First-principles data

* Sc$_{3}$Pd$_{4}$Ge$_{2}$Si$_{2}$ (Immm, #71): r²SCAN stiffness coefficient c$_{44}$ 68.0 GPa, stiffness coefficient c$_{55}$ 63.0 GPa, stiffness coefficient c$_{66}$ 79.9 GPa
* AlB2-type NbB2 (P6/mmm), +3.6% biaxial strain in the (10-10) plane: PBEsol+DMFT calculated electronic band gap 0.00 eV; vs measured: unstrained NbB2 (AlB2 type, P6/mmm): band gap = 0 eV (a metal, no gap)